The (100) surface of PtPd3 (I4/mmm) (3.9 Å film) was studied in mBEEF, where its calculated energy gap equals 0.00 eV.
Within HSE06, Ta on the Hf site complexed with Sc on the Hf site in monoclinic HfO2 is found to have a binding energy Eb (positive = bound) for Sc_Hf^× + Ta_Hf^• → (Sc_Hf-Ta_Hf)^• of 0.09 eV, a binding energy Eb (positive = bound) for Sc_Hf′ + Ta_Hf^• → (Sc_Hf-Ta_Hf)^× of 0.28 eV, a binding energy Eb (positive = bound) for Sc_Hf′ + Ta_Hf^× → (Sc_Hf-Ta_Hf)′ of 0.05 eV and a binding energy Eb (positive = bound) for Sc_Hf′ + Ta_Hf′ → (Sc_Hf-Ta_Hf)′′ of -0.16 eV.